r²SCAN+rVV10 with HSE06 band edges gives the InSe(0001) [R3m]/AlInN2(110) [Pmc21] [wurtzite (10-10)] interface a band offset VBM(InSe) − VBM(AlInN2) of 0.161 eV and a band offset CBM(InSe) − CBM(AlInN2) of -1.23 eV.

r²SCAN+rVV10 with HSE06 band edges gives I-43m Li3NbO4(100) on C2/m Ga2O3(100) a band offset VBM(Li3NbO4) − VBM(Ga2O3) of -0.19 eV and a band offset CBM(Li3NbO4) − CBM(Ga2O3) of 1.13 eV.